Simulation summary

DFT (r2SCAN) predicts that cubic Mg3ZnSe4 in P-43m, cubic has a bandgap at room temperature calculated with r²SCAN+rVV10 of 2.48 eV.
hybrid DFT (HSE06) gives monoclinic Bi2In3O8 in C2/m, monoclinic a calculated E_g (one spin channel) of 3.28 eV.
DFT (PBEsol) gives rhombohedral SnLaBiPbO6 in R3, rhombohedral a ΔH_f of -1.90 eV atom⁻¹.
DFT (r2SCAN) predicts that ZnBe2Se3 in Cc (remark: signs depend on the cell's orientation) has a piezoelectric stress constant (e31) of -0.09 C m⁻², a piezoelectric stress constant (e32) of -0.11 C m⁻², a piezoelectric stress constant (e33) of 0.18 C m⁻² and a piezoelectric stress constant (e35) of 0.00 C m⁻².